Computed values

BiSrLi (P4/nmm, #129) by DFT (PBEsol) → PBEsol (∂P/∂T)_V at room temperature 1.84 MPa/K
Zr3SrN4 (R-3m, #166) by DFT (PBEsol) → PBEsol (∂P/∂T)_V at room temperature 4.65 MPa/K